Calculations on Ba3MgS4 (Pm-3m) with DFT-PBEsol (remark: doubtful: the cell and its end members may not have kept one structure) yield an alloy formation enthalpy from the Fm-3m parent compounds MgS and BaS of 210.2 meV atom⁻¹.